| Formula | Symmetry | Theory | Remark | Result |
|---|---|---|---|---|
| NaAl4Mo3Re4O27 | Pmc2_1 | DFT (r2SCAN) | - | total magnetic moment 0.00 μB/formula unit |
| Ni4Zn3Ga | I4/mmm | DFT (PBEsol) | - | total spin moment 0.00 μB per formula unit |
| Li4TiV3O10 | P-4m2 | PBE+U | another spin order may be lower | net moment 3.01 μB/formula unit |
| Mn2Ru2Rh2SiGe | P-4m2 | v2-sregTM | another spin order may be lower | total spin moment 8.04 μB per formula unit |
| Mn3Fe3SnGe | P-6m2 | DFT (PBEsol) | another spin order may be lower | net moment 10.52 μB/formula unit |
| MnCu4C2S2 | P1 | r2SCAN+rVV10 | - | total magnetic moment 0.00 μB per formula unit |
| FeInF6 | R-3 | r2SCANh | not the ground state | magnetic moment 5.00 μB/formula unit |
| Cs2CrVCl6 | P42/mcm | r2SCAN+U | - | magnetic moment 1.0 μB/formula unit |
| SrMg3GeN4 | P4_2/m | DFT (r2SCAN) | - | magnetic moment 0.00 μB per formula unit |
| InGa12AlN14 | R3 | DFT (r2SCAN) | - | net magnetic moment 0.00 μB per formula unit |
| CoAuCu | P3m1 | PBEsol+SOC | another spin order may be lower | magnetic moment per formula unit 1.68 μB |
| LaAgSb2O5 | Pc | r2SCAN+rVV10 | - | magnetic moment 0.00 μB/formula unit |
| Zn3MoN4 | Pmn2_1 | DFT (r2SCAN) | - | total magnetic moment 0.00 μB per formula unit |
| Th5SiSb3 | C2/m | r2SCAN+rVV10 | - | magnetic moment 0.00 μB per formula unit |
| Pr2Ti2O5S2 | I4/mmm | r2SCANh | 4f moments left out | total magnetic moment 0.00 μB per formula unit |
| litidionite (KNaCuSi4O10) | - | DFT (r2SCAN) | the magnetic order is undecided | magnetic moment per formula unit 1.00 μB |